VRhAu (Cmcm) by DFT (r2SCAN) => EFG V<sub>zz</sub> (V) -2.74 ×10²¹ V/m², (V<sub>xx</sub> − V<sub>yy</sub>)/V<sub>zz</sub> at the V site 0.04, V quadrupolar coupling constant C<sub>Q</sub> (absolute value) 3.45 MHz, highest pure quadrupole resonance frequency of vanadium 0.739 MHz, EFG V<sub>zz</sub> (Rh) 6.33 ×10²¹ V/m², (V<sub>xx</sub> − V<sub>yy</sub>)/V<sub>zz</sub> at the Rh site 0.39